Calculated properties

Q: What does PET-OMat-S (machine-learned potential) give for LiPdH (P4/mmm)?
A: The cell volume (3 atoms) is 30.85 Å³.

Task: estimate the DFT-HSE06 result for CdPtO3 (R-3).
Answer: volume of the unit cell (hexagonal axes) 371.1 Å³, number of formula units Z 6 and volume per atom 12.37 Å³

Task: estimate the DFT-r2SCAN result for Ba2Ti2Te5 (I4/mmm).
Answer: cell volume 587.0 Å³ and number of atoms in the cell 18

Task: estimate the PET-OMat-S (machine-learned potential) result for MnBi (P63/mmc).
Answer: cell volume V (Z = 2) 92.63 Å³ and volume per atom 23.16 Å³

Q: What does DFT-PBE give for Eu2TeS (R-3m)?
A: The unit cell volume (hexagonal axes) is 356.0 Å³ and the number of formula units Z is 3.

Task: estimate the r²SCANh+SOC result for double perovskite NaBa2O6I.
Answer: cell volume V (Z = 4) 576.7 Å³

Task: estimate the DFT-PBE result for cubic HfO2.
Answer: cell volume 131.2 Å³, number of atoms in the cell 12 and volume per atom 10.93 Å³

Q: What does DFT-r2SCAN give for YbAgSi (P-62m)?
A: The volume of the conventional unit cell (9 atoms) is 178.0 Å³.

Q: What does MACE-MPA-0 (machine-learned potential) give for TiZrW2Si2 (I4mm)?
A: The conventional cell volume is 199.2 Å³, the number of formula units Z is 2 and the volume per atom is 16.60 Å³.

Q: What does vdW-DF-cx give for PtBiTe (Pmn21)?
A: The cell volume (Z = 2) is 158.6 Å³.

Task: estimate the PET-OMat-S (machine-learned potential) result for Ti3Mo3Al2C4 (P3m1).
Answer: unit cell volume 150.3 Å³ and number of atoms in the cell 12

Task: estimate the DFT-r2SCAN result for Rb2Au2I5Cl (Cm).
Answer: conventional cell volume 797.1 Å³ and number of formula units Z 2

Q: What does DFT-PBEsol give for double perovskite LiSr2ReO6 (Fm-3m)?
A: The unit-cell volume is 476.1 Å³ and the number of atoms in the cell is 40.

Q: What does DFT-PBE give for CrAs2P2 (P21/c)?
A: The cell volume V is 176.5 Å³, the number of formula units Z is 2 and the volume per atom is 17.65 Å³.

Q: What does DFT-HSE06 give for InGaPSb (Cc)?
A: The unit cell volume is 431.2 Å³ and the number of formula units Z is 4.

Task: estimate the DFT-r2SCAN result for Zr2RuPd (P4/mmm).
Answer: unit cell volume (4 atoms) 71.76 Å³ and volume per atom 17.94 Å³